1. melt-quenched amorphous Zr18.18Al18.18O63.64, nitrogen incorporated on the oxygen site, mean over sites: HSE06 hybrid DFT (remark: this method missed its lab check; a learned potential made the glass; often inside a band) E_vert(0→+1) referenced to the valence band maximum -0.10 eV, vertical trap depth below the conduction band edge for q = 0 → +1 5.38 eV
2. a-Fe50Cr35B15: r2SCAN meta-GGA (remark: a learned potential made the glass) harmonic lattice specific heat CV at 100 K 0.245 J g⁻¹ K⁻¹, harmonic lattice specific heat CV at 150 K 0.344 J g⁻¹ K⁻¹, harmonic lattice specific heat CV at 200 K 0.400 J g⁻¹ K⁻¹, harmonic lattice specific heat CV at 250 K 0.434 J g⁻¹ K⁻¹, harmonic lattice specific heat CV at 300 K 0.456 J g⁻¹ K⁻¹, harmonic lattice specific heat CV at 400 K 0.482 J g⁻¹ K⁻¹